Compound & Symmetry & Theory & r²SCAN bandgap including SOC [eV] \\
\hline
Ca1 O6 Sc2 Zr1 & R3, rhombohedral & r²SCAN+SOC & 4.90 \\